Simulation summary

[PBEsol] Zn₃Pd₅ [#65]: cell volume (16 atoms) = 224.3 Å³, volume per atom = 14.02 Å³
[LDA] SnIrZrLi [#216]: cell volume = 259.7 Å³, number of atoms in the cell = 16
[r²SCAN] Th2O2Te [I4/mmm]: cell volume (Z = 2) = 208.0 Å³
[MACE-MPA-0 (machine-learned potential)] In₅As₂P₂Sb [#1]: cell volume = 293.8 Å³, number of atoms in the cell = 10, volume per atom = 29.38 Å³
[PBEsol] MoW₂S₉ [#65]: cell volume = 654.4 Å³, number of atoms in the cell = 24
[r²SCAN] In₂ZnPbO₆ [#146]: cell volume (hexagonal axes, 30 atoms) = 376.5 Å³
[r²SCAN+D3(BJ)] Hf₂S₃Se [#6]: cell volume = 137.9 Å³, number of formula units Z = 1, volume per atom = 22.99 Å³
[PET-OMat-S (machine-learned potential)] CoIr₇Sc₄ [#12]: cell volume (24 atoms) = 395.4 Å³, volume per atom = 16.47 Å³
[r²SCAN+rVV10] Mo₂SnPbS₆ [#3]: cell volume (Z = 2) = 426.4 Å³
[vdW-DF3-opt2] MnP-type iridium monosilicide: cell volume (8 atoms) = 114.2 Å³
[PBEsol] Ni₅Fe [#189]: cell volume = 63.03 Å³, number of formula units Z = 1, volume per atom = 10.51 Å³
[r²SCAN+rVV10] PuS₂Cl₂ [#12]: cell volume (20 atoms) = 527.4 Å³, volume per atom = 26.37 Å³
[r²SCAN] V₃Nb₂HfN₆ [#149] (remark: doubtful): cell volume (12 atoms) = 123.0 Å³, volume per atom = 10.25 Å³
[SOGGA] Bi₂VZr₃Hf₃ [#189]: cell volume (9 atoms) = 193.7 Å³
[rev-vdW-DF2] paraelectric SbSI [Pnma]: cell volume (Z = 4) = 358.8 Å³
[CHGNet 0.3.0 (machine-learned potential)] Li2NbBiSe6 [R-3]: cell volume (hexagonal axes, Z = 3) = 802.3 Å³
[BEEF-vdW] AgPd₃Hf₂ [#99]: cell volume (6 atoms) = 106.8 Å³
[r²SCAN] Hg₂Cd₂SeTe₃ [#25]: cell volume = 269.9 Å³, number of atoms in the cell = 8
[PBEsol] Sn₇S₆Te [#166]: cell volume (hexagonal axes, Z = 3) = 1032 Å³
[vdW-DF2] Na₆Si₃OS₈ [#14]: cell volume (72 atoms) = 1655 Å³
[HSE06] thallium bismuth sulfide [#166]: cell volume (hexagonal axes) = 328.0 Å³, number of atoms in the cell = 12, volume per atom = 27.33 Å³
[r²SCAN] ordered Hf₀.₅Zr₁.₅Cu [#99]: cell volume = 114.7 Å³, number of atoms in the cell = 6, volume per atom = 19.12 Å³
[r²SCAN] Rh₃F₄ [#148]: cell volume (hexagonal axes) = 870.7 Å³, number of atoms in the cell = 63
[r²SCAN+rVV10] Ga₂SiTe₅ [#4]: cell volume (32 atoms) = 1012 Å³
[BEEF-vdW] PtBr2 [Pa-3]: cell volume = 286.1 Å³, number of formula units Z = 4
[r²SCAN] 1T-ZrS2 [P-3m1]: cell volume (3 atoms) = 71.94 Å³
[r²SCAN] MnLi₂N [#191]: cell volume (Z = 1) = 44.88 Å³
[r²SCAN] Co2GaGe [Fm-3m]: cell volume = 188.6 Å³, number of formula units Z = 4, volume per atom = 11.79 Å³
[r²SCAN] Pd₃Mg₂As₂ [#12]: cell volume (Z = 2) = 237.3 Å³
[PET-OMat-S (machine-learned potential)] Co₂CaP₂ [#139]: cell volume = 141.8 Å³, number of atoms in the cell = 10
[r²SCAN] ZrNbFe3Ga [P-3m1]: cell volume (Z = 2) = 174.2 Å³
[r²SCAN] AlSi₃ [#51]: cell volume (Z = 20) = 1533 Å³, volume per atom = 19.16 Å³